crystal; space group; system; theory; surface electron affinity χ [eV]
Pb2As3O6Br; P21/m; (001) face, Br termination above As, from the bulk band edges; HSE06; 2.45